First-principles data

Within the Bethe-Salpeter equation for an X-ray absorption spectrum (on r2SCAN's bands), cubic nitrosonium hexafluoroarsenate (I213) (element: O) is found to have a σ_abs at the first O K-edge XAS peak (BSE) of 10.44 Mb.